DFT results

When PbCaHf2O6 (space group P4/mmm) is calculated with DFT (PBEsol), the unit-cell volume (10 atoms) is 136.3 Å³.
When niobium pentoxide (space group P$\bar{1}$) is calculated with r2SCAN+D3(BJ) (remark: doubtful: a label or description may not fit the structure that was computed), the unit cell volume is 91.04 Å³ and the number of formula units Z is 1.
When Ti4Nb2Ge3N3 (space group C2/c) is calculated with DFT (r2SCAN), the volume of the conventional unit cell (48 atoms) is 637.0 Å³.
We ran DFT (LDA) on HfZrSe$_2$Te$_2$ (space group Pm) and found that its volume of the unit cell (6 atoms) is 155.1 Å³.
We ran PBE+D3(BJ) on Mg5Zn2O7 (space group C2/m) (remark: doubtful: the cell isn't fully relaxed) and found that its volume of the conventional unit cell is 272.6 Å³ and its number of formula units Z is 2.
When Fe$_4$Ni (space group R$\bar{3}$m) is calculated with EAM (force field), the unit-cell volume (hexagonal axes, 15 atoms) is 174.3 Å³.
We ran hybrid DFT (HSE06) on Hf$_2$NbN$_3$ (space group Immm) and found that its cell volume V is 135.0 Å³ and its number of atoms in the cell is 12.
When YLuPAsO8 (space group I-4m2) is calculated with r2SCAN+D3(BJ), the unit-cell volume (24 atoms) is 292.2 Å³.